r2SCAN+rVV10 run on BaLaAgS3 in Pnma, orthorhombic finished: energy above hull (E_hull) = 0.0 meV per atom, E_coh per atom = 5.10 eV atom⁻¹, calculated density = 5.12 g/cm^3
r2SCAN+rVV10 run on C20H11Br2NO2 in P-1, triclinic finished: energy above hull (E_hull) = 290 meV per atom, E_coh per atom = 5.40 eV atom⁻¹, calculated density = 1.91 g/cm^3
r2SCAN+U run on K2Li3FeO4 in P21/c, monoclinic finished: energy above hull (E_hull) = 0.0 meV per atom, calculated density = 2.93 g/cm^3
r2SCAN meta-GGA run on Na2Al2SnS6 in C2/m finished: energy above hull (E_hull) = 18 meV per atom, E_coh per atom = 3.91 eV atom⁻¹, calculated density = 3.04 g/cm^3, formation energy with SOC = -1.147 eV atom⁻¹
r2SCAN+rVV10 run on Tl3HfSb3Se8 in R-3m, rhombohedral finished: energy above hull (E_hull) = 14 meV per atom, E_coh per atom = 3.52 eV atom⁻¹, calculated density = 6.79 g/cm^3, formation energy with SOC = -0.574 eV atom⁻¹
r2SCAN+U run on Sr2La2CuMnO8 in C2/m, monoclinic finished: energy above hull (E_hull) = 7 meV per atom, calculated density = 6.26 g/cm^3
r2SCAN+rVV10 run on C4H7AgN2O3 in C2221, orthorhombic finished: energy above hull (E_hull) = 153 meV per atom, E_coh per atom = 4.51 eV atom⁻¹, calculated density = 2.63 g/cm^3
r2SCAN+rVV10 run on Ba2IrZn in R3m, rhombohedral finished: energy above hull (E_hull) = 0.0 meV per atom, E_coh per atom = 3.71 eV atom⁻¹, calculated density = 6.13 g/cm^3, formation energy with SOC = -0.264 eV atom⁻¹
r2SCAN meta-GGA run on orthorhombic perovskite CaZrS3 finished: energy above hull (E_hull) = 29 meV per atom, E_coh per atom = 5.36 eV atom⁻¹, calculated density = 3.39 g/cm^3
r2SCAN meta-GGA run on TlB3O6 in C2, monoclinic finished: energy above hull (E_hull) = 30 meV per atom, E_coh per atom = 5.86 eV atom⁻¹, calculated density = 4.41 g/cm^3, formation energy with SOC = -2.082 eV atom⁻¹
r2SCAN+rVV10 run on K2ReBr2Cl4 in C2/m, monoclinic finished: energy above hull (E_hull) = 3 meV per atom, E_coh per atom = 3.48 eV atom⁻¹, calculated density = 3.82 g/cm^3, formation energy with SOC = -1.471 eV atom⁻¹
r2SCAN meta-GGA run on LiCuZrSeS2 in Cmcm, orthorhombic finished: energy above hull (E_hull) = 30 meV per atom, E_coh per atom = 4.57 eV atom⁻¹, calculated density = 4.39 g/cm^3
r2SCAN meta-GGA run on K2Ba(NO2)4 in C2/m, monoclinic finished: energy above hull (E_hull) = 69 meV per atom, E_coh per atom = 4.12 eV atom⁻¹, calculated density = 2.92 g/cm^3
r2SCAN meta-GGA run on Na3Sc2USe6 in C2/m finished: energy above hull (E_hull) = 13 meV per atom, E_coh per atom = 4.41 eV atom⁻¹, calculated density = 4.93 g/cm^3, formation energy with SOC = -1.742 eV atom⁻¹
r2SCAN+rVV10 run on SnS in I4/m, tetragonal finished: energy above hull (E_hull) = 112 meV per atom, E_coh per atom = 3.68 eV atom⁻¹, calculated density = 4.29 g/cm^3, formation energy with SOC = -0.401 eV atom⁻¹; vs measured: SnS (Pnma): cohesive energy 682 kJ/mol (heats of formation), formation enthalpy -100 kJ/mol (298 K); SnS (orthorhombic, Pnma): density 5.2 g/cm³
r2SCAN+rVV10 run on C6H7N3O2 in P21/c, monoclinic finished: energy above hull (E_hull) = 319 meV per atom, E_coh per atom = 4.75 eV atom⁻¹, calculated density = 1.60 g/cm^3
r2SCAN meta-GGA run on AgPdAuF6 in P42nm, tetragonal finished: energy above hull (E_hull) = 100 meV per atom, E_coh per atom = 2.97 eV atom⁻¹, calculated density = 6.44 g/cm^3, formation energy with SOC = -1.227 eV atom⁻¹
r2SCAN+rVV10 run on LaTe2 in Immm, orthorhombic finished: energy above hull (E_hull) = 80 meV per atom, E_coh per atom = 4.64 eV atom⁻¹, calculated density = 6.17 g/cm^3, formation energy with SOC = -1.556 eV atom⁻¹; vs measured: LaTe2 (Fe2As structure, P4/nmm): density 6.82 g/cm³
r2SCAN+rVV10 run on Na2CeYTe4 in P2/m, monoclinic finished: energy above hull (E_hull) = 4 meV per atom, E_coh per atom = 4.19 eV atom⁻¹, calculated density = 5.04 g/cm^3, formation energy with SOC = -1.561 eV atom⁻¹
r2SCAN+rVV10 run on MnAt2 in P-3m1, trigonal finished: energy above hull (E_hull) = 0.0 meV per atom, calculated density = 7.27 g/cm^3, formation energy with SOC = -0.448 eV atom⁻¹
r2SCAN+rVV10 run on Ag3Cd2Cl8 in C2/m, monoclinic finished: energy above hull (E_hull) = 47 meV per atom, E_coh per atom = 2.71 eV atom⁻¹, calculated density = 4.43 g/cm^3
r2SCAN+rVV10 run on Sc2Te3 in C2/c, monoclinic finished: energy above hull (E_hull) = 40 meV per atom, E_coh per atom = 4.59 eV atom⁻¹, calculated density = 5.28 g/cm^3, formation energy with SOC = -1.394 eV atom⁻¹; vs measured: Sc2Te3 (hexagonal): density 5.29 g/cm³ (298 K); Sc2Te3 (phase not stated): cohesive energy 4.38 eV per atom (heats of formation)
r2SCAN+rVV10 run on BiAuS2 in P2/c, monoclinic finished: energy above hull (E_hull) = 59 meV per atom, E_coh per atom = 3.38 eV atom⁻¹, calculated density = 7.34 g/cm^3, formation energy with SOC = -0.161 eV atom⁻¹
r2SCAN meta-GGA run on BaInGaF6 in P3m1, trigonal finished: energy above hull (E_hull) = 43 meV per atom, E_coh per atom = 4.51 eV atom⁻¹, calculated density = 5.39 g/cm^3
r2SCAN meta-GGA run on RbNd2CuS4 in Cmcm, orthorhombic (remark: 4f levels left out) finished: energy above hull (E_hull) = 0.0 meV per atom, calculated density = 4.64 g/cm^3
r2SCAN+rVV10 run on Tl2BiInCl6 in R3, rhombohedral finished: energy above hull (E_hull) = 100 meV per atom, E_coh per atom = 2.95 eV atom⁻¹, calculated density = 5.14 g/cm^3, formation energy with SOC = -1.088 eV atom⁻¹
r2SCAN meta-GGA run on KSbTeO6 in P312, trigonal finished: energy above hull (E_hull) = 0.0 meV per atom, E_coh per atom = 4.02 eV atom⁻¹, calculated density = 4.48 g/cm^3, formation energy with SOC = -1.485 eV atom⁻¹
r2SCAN+rVV10 run on C11H17NO6 in P21, monoclinic finished: energy above hull (E_hull) = 203 meV per atom, E_coh per atom = 4.59 eV atom⁻¹, calculated density = 1.47 g/cm^3
r2SCAN+rVV10 run on SnSO4 in Pnma, orthorhombic finished: energy above hull (E_hull) = 54 meV per atom, E_coh per atom = 4.51 eV atom⁻¹, calculated density = 4.31 g/cm^3, formation energy with SOC = -1.510 eV atom⁻¹; vs measured: density 4.15 g/cm³ (experimental, not X-ray), formation enthalpy -887 kJ/mol
r2SCAN meta-GGA run on Ag2TiF8 in P-3m1, trigonal finished: energy above hull (E_hull) = 70 meV per atom, E_coh per atom = 3.89 eV atom⁻¹, calculated density = 4.51 g/cm^3
r2SCAN meta-GGA run on Fr2NaAmF6 in Fm-3m, cubic finished: energy above hull (E_hull) = 5 meV per atom, calculated density = 6.89 g/cm^3, formation energy with SOC = -3.351 eV atom⁻¹
r2SCAN meta-GGA run on Rb3CoRh2S6 in C2/m, monoclinic finished: energy above hull (E_hull) = 34 meV per atom, E_coh per atom = 3.82 eV atom⁻¹, calculated density = 4.81 g/cm^3